DFT results

| Compound | Symmetry | Method | Result |
|---|---|---|---|
| Ba2HfTiO6 | P4mm, No. 99 | r2SCAN | unit cell volume 138.0 Å³; number of atoms in the cell 10 |
| MgCd2ZnS4 | P-42m, No. 111 | r2SCAN | unit cell volume (8 atoms) 185.1 Å³ |
| Te2S3Br2 | C2 | r²SCAN+D4 | unit cell volume 422.4 Å³; number of formula units Z 2 |
| CaTi2O5 | Pbam, No. 55 | HSE06 | unit cell volume 376.6 Å³; number of formula units Z 4; volume per atom 11.77 Å³ |
| Mg2InN | P63/mmc, No. 194 | PBEsol | unit cell volume 134.9 Å³; number of formula units Z 2 |
| fluorite CaF2 | - | r2SCAN | cell volume V (Z = 4) 160.0 Å³ |
| MgLuPd4In2 | R-3m, No. 166 | r2SCAN | volume of the unit cell (hexagonal axes) 423.1 Å³; number of atoms in the cell 24 |
| CaO | P63/mmc | r2SCAN | volume of the unit cell (4 atoms) 55.50 Å³; volume per atom 13.87 Å³ |
| LaAgOS | P4/nmm, No. 129 | PBE | unit cell volume (8 atoms) 152.2 Å³ |
| MnCo5Al4 | R-3m, No. 166 | r2SCAN | unit cell volume (hexagonal axes) 341.1 Å³; number of formula units Z 3 |
| BaNd2Mn2O7 | I4/mmm, No. 139 | r2SCAN | volume of the conventional unit cell (Z = 2) 311.5 Å³; volume per atom 12.98 Å³ |
| Rb3VCO8 | Cm, No. 8 | r2SCAN | cell volume V 431.2 Å³; number of formula units Z 2; volume per atom 16.58 Å³ |
| Cd3Zn5S4Se4 | P3m1, No. 156 | PET-OMAD-S (machine-learned potential) | cell volume V 364.5 Å³; number of formula units Z 1 |
| KRbTe | F-43m, No. 216 | r2SCAN | cell volume (12 atoms) 589.3 Å³ |
| YPt2Al | P63/mmc | r2SCAN | unit cell volume 149.0 Å³; number of atoms in the cell 8 |
| TiNbSiC | P-6m2, No. 187 | PET-OMat-S (machine-learned potential) | unit cell volume (Z = 2) 108.1 Å³; volume per atom 13.51 Å³ |